Li2RhOsO6 [R3] was studied in r2SCAN, where its cell volume per atom equals 9.6 A^3/atom.
Ti12Si17As7 [Amm2] was studied in r2SCAN, where its shear modulus μ equals 106 GPa.
Al2CaB28 [P1] was studied in r2SCAN, where its effective hole mass 20° away from the [1−11] direction equals 0.61 m₀, its effective hole mass 7° away from the [011] direction equals 1.6 m₀ and its effective hole mass 5° away from the [110] direction equals 4.2 m₀.
CuYCaS3 [Pnma] was studied in r2SCAN, where its hole effective mass along the b axis equals 0.48 m₀, its c-axis hole effective mass equals 9.6 m₀ and its a-axis hole effective mass equals 15 m₀.
Within r2SCAN, In8W7Se15S7 [P-3] is found to have a cell volume per atom of 25.9 A^3/atom.
The (110) surface of RbAu [Pm-3m] (ending in RbAu over RbAu) was studied in r2SCAN, where its surface relaxation Δz of the outer Rb atoms (relative to the slab center, outward positive) equals 0.01 Å and its surface relaxation Δz of the outer Au atoms (relative to the slab center, outward positive) equals -0.11 Å.
a (112)-oriented Pd2Ce3O8 surface [I4/mmm] (on: cation) was studied in r2SCAN (remark: with the H2O split), where its H2O adsorption energy at a metal or metalloid cation site equals -1.52 eV and its relative energy of adsorption ΔEad(H2O) − ΔEad(NH3) at a surface metal or metalloid ion equals 0.36 eV.
Within HSE06, a vacancy of O next to a vacancy of O in alpha-Al2O3 [R-3c] is found to have an acceptor level (0/−) above Ev of 7.10 eV, an acceptor level (0/−) below Ec of 1.00 eV, a double acceptor level (−/2−) above Ev of 7.50 eV and a double acceptor level (−/2−) below Ec of 0.61 eV.
Within r²SCAN+rVV10, a (101)-oriented AlGaTeO6 surface [P42nm] (against: GaAs) (remark: about 0.9 eV more on a face of like energy) is found to have a surface ionization potential (semilocal DFT) of 7.44 eV and a semilocal electron affinity χ = E_vac − EC of 4.82 eV.
Within SevenNet-l3i5 (machine-learned potential), InAl3P4 [Pmm2] is found to have a frequency of the lowest Γ-point optical mode (negative values denote imaginary frequencies) of 83.18 1/cm.
Cs2Li2US4 [C2/m] was studied in r²SCAN+rVV10 shifted to the HSE06 gap, where its long-wavelength limit of the optical refractive index n∞ equals 2.05, its clamped-ion dielectric permittivity ε(∞) equals 4.22, its RI at 589 nm equals 2.14, its zero-frequency electronic birefringence Δn(0) equals 0.142, its birefringence Δn at 589 nm equals 0.213 and its lowest photon energy with direct absorption coefficient α_dir ≥ 1 μm⁻¹ equals 2.81 eV.
C32H26N2O2S4 [P-1] was studied in r²SCAN+rVV10, where its single-crystal elastic constant C24 equals -0.5 GPa, its single-crystal elastic constant C25 equals -2.3 GPa, its single-crystal elastic constant C26 equals 0.2 GPa, its single-crystal elastic constant C34 equals 2.3 GPa, its single-crystal elastic constant C35 equals -2.3 GPa and its single-crystal elastic constant C36 equals 0.8 GPa.